{"compound": "VPd2", "space_group": "#71", "method": "LDA", "unit cell volume [Å³]": 81.07, "number of formula units Z": 2}
{"compound": "vacancy-ordered double perovskite cesium hafnium iodide", "method": "r2SCAN+rVV10", "unit cell volume [Å³]": 1553, "number of formula units Z": 4, "volume per atom [Å³]": 43.13}
{"compound": "AlB2-type manganese diboride", "method": "r²SCAN", "unit cell volume [Å³]": 23.62, "number of formula units Z": 1}
{"compound": "CrB-type manganese monoboride", "method": "PET-OMat-S (machine-learned potential)", "unit cell volume (8 atoms) [Å³]": 66.56}
{"compound": "RuPtP", "space_group": "#216", "method": "PBEsol", "unit cell volume (12 atoms) [Å³]": 170.5, "volume per atom [Å³]": 14.21}
{"compound": "Li2Ni3F8", "space_group": "#186", "method": "r2SCAN+U", "unit cell volume (26 atoms) [Å³]": 281.6}
{"compound": "CaLa2Pt2", "space_group": "P4/mbm", "method": "PBE", "unit cell volume (Z = 2) [Å³]": 268.3}
{"compound": "Bi2Se2Te", "space_group": "#160", "method": "r2SCAN+D3(BJ)", "unit cell volume (hexagonal axes, 15 atoms) [Å³]": 462.5}
{"compound": "strontium subnitride", "space_group": "#166", "method": "rev-vdW-DF2", "unit cell volume (hexagonal axes) [Å³]": 266.2, "number of atoms in the cell": 9}
{"compound": "LaTi2Ir2", "space_group": "Fmmm", "method": "PET-OMat-S (machine-learned potential)", "unit cell volume [Å³]": 404.9, "number of formula units Z": 4}
{"compound": "LiSr5GdMg5O12", "space_group": "#11", "method": "HSEsol", "unit cell volume [Å³]": 604.8, "number of formula units Z": 2}
{"compound": "ScGa2Sb3As6", "space_group": "#156", "method": "rev-vdW-DF2", "unit cell volume (12 atoms) [Å³]": 347.5}
{"compound": "Na3Sr3Bi2Sb", "space_group": "#189", "method": "r2SCAN+rVV10", "unit cell volume [Å³]": 292.8, "number of formula units Z": 1, "volume per atom [Å³]": 32.53}
{"compound": "EuBe3Al2O7", "space_group": "#160", "method": "r²SCAN", "unit cell volume (hexagonal axes, Z = 3) [Å³]": 348.3}
{"compound": "LiBa2Ag3Bi4", "space_group": "#115", "method": "PBEsol", "unit cell volume (Z = 1) [Å³]": 281.5, "volume per atom [Å³]": 28.15}
{"compound": "double perovskite Ba2CoWO6", "method": "r²SCAN", "unit cell volume [Å³]": 532.0, "number of atoms in the cell": 40, "volume per atom [Å³]": 13.30}
{"compound": "Ga2PAs", "space_group": "#160", "method": "SevenNet-0 (machine-learned potential)", "unit cell volume (hexagonal axes) [Å³]": 533.3, "number of atoms in the cell": 24, "volume per atom [Å³]": 22.22}
{"compound": "Cs3Ag3As2", "space_group": "#166", "method": "PBEsol", "unit cell volume (hexagonal axes) [Å³]": 762.4, "number of atoms in the cell": 24, "volume per atom [Å³]": 31.77}
{"compound": "Hf3Ti3In2", "space_group": "C222", "method": "r2SCAN+D3(BJ)-ATM", "unit cell volume (16 atoms) [Å³]": 315.3}
{"compound": "Ba4CaZr5O15", "space_group": "#121", "method": "r²SCAN", "unit cell volume [Å³]": 1453, "number of formula units Z": 4}
{"compound": "PtCoCuAl2", "space_group": "#8", "method": "r²SCAN", "unit cell volume [Å³]": 142.4, "number of atoms in the cell": 10}
{"compound": "Y3Pd3InAl2", "space_group": "#38", "method": "r²SCAN", "unit cell volume (Z = 2) [Å³]": 369.5}
{"compound": "MgIr2O6", "space_group": "P42/mnm", "method": "PBEsol", "unit cell volume [Å³]": 189.0, "number of atoms in the cell": 18, "volume per atom [Å³]": 10.50}
{"compound": "Ag4Au4Ga", "space_group": "#139", "method": "r²SCAN", "unit cell volume (18 atoms) [Å³]": 309.6}